When a nickel-for-silicon substitution in non-crystalline Si40N40O20 is calculated with HSE06 hybrid DFT (remark: this method failed its lab check in oxides; a learned potential made the glass), the site-to-site spread (1σ) of the (+1/0) transition level above the valence band maximum is 0.44 eV, the site-to-site spread (1σ) of the (0/-1) transition level above the valence band maximum is 0.67 eV and the site-to-site spread (1σ) of the (-1/-2) transition level above the valence band maximum is 0.69 eV.
When interstitial N in amorphous Y2O3 is calculated with HSE06 hybrid DFT (remark: this method failed its lab check; a learned potential made the glass), the site-to-site spread (1σ) of the (+1/0) transition level above the valence band maximum is 0.36 eV, the site-to-site spread (1σ) of the (0/-1) transition level above the valence band maximum is 0.29 eV, the site-to-site spread (1σ) of the (-1/-2) transition level above the valence band maximum is 0.07 eV, the site-to-site spread (1σ) of the (-2/-3) transition level above the valence band maximum is 0.32 eV, the site-to-site spread (1σ) of the (+1/-1) transition level above the valence band maximum is 0.28 eV and the site-to-site spread (1σ) of the (-1/-3) transition level above the valence band maximum is 0.19 eV.
We ran HSE06 hybrid DFT on an arsenic-for-aluminum substitution in non-crystalline Al50N50 (remark: this method failed its lab check in oxides; a learned potential made the glass) and found that its site-to-site spread (1σ) of the (+2/+1) transition level above the valence band maximum is 0.46 eV, its site-to-site spread (1σ) of the (+1/0) transition level above the valence band maximum is 0.48 eV, its site-to-site spread (1σ) of the (0/-1) transition level above the valence band maximum is 0.28 eV and its site-to-site spread (1σ) of the (+2/0) transition level above the valence band maximum is 0.44 eV.
When an oxygen self-interstitial in non-crystalline La18.18Si18.18O63.64 is calculated with HSE06 hybrid DFT (remark: this method failed its lab check; a learned potential made the glass), the site-to-site spread (1σ) of the (0/-1) transition level above the valence band maximum is 0.56 eV, the site-to-site spread (1σ) of the (-1/-2) transition level above the valence band maximum is 0.37 eV and the site-to-site spread (1σ) of the (0/-2) transition level above the valence band maximum is 0.43 eV.
We ran HSE06 hybrid DFT on interstitial zinc in non-crystalline Zr33.33O66.67 (remark: this method failed its lab check; a learned potential made the glass) and found that its site-to-site spread (1σ) of the (+2/+1) transition level above the valence band maximum is 0.38 eV, its site-to-site spread (1σ) of the (+1/0) transition level above the valence band maximum is 0.33 eV and its site-to-site spread (1σ) of the (+2/0) transition level above the valence band maximum is 0.35 eV.